## Sr2Nb2O7 in Cmc21
DFT-r2SCAN results
r2SCAN electronic dielectric constant: 4.36

## AlIn3O6 in No. 206
DFT-r2SCAN results
r2SCAN electronic dielectric constant: 4.02

## WS2 (tungsten disulfide) in No. 194
DFT-r2SCAN results
r2SCAN electronic dielectric constant: 11.34
experiment: WS2 (3R, R3m): electronic permittivity = 19 (in the basal plane, 298 K, derived from reflectance at 0.83 um)

## HgIn2Se3 in C2/m
DFT-r2SCAN results
r2SCAN electronic dielectric constant: 6.90

## MgSeTeZn in No. 160
DFT-r2SCAN results
r2SCAN electronic dielectric constant: 5.83

## Ag3CsSe2 in No. 12
DFT-r2SCAN results
r2SCAN electronic dielectric constant: 7.19

## Zn4TeSe3 in R3m
DFT-r2SCAN results
r2SCAN electronic dielectric constant: 6.83

## PtGeS in Pca21
DFT-r2SCAN results
r2SCAN electronic dielectric constant: 15.63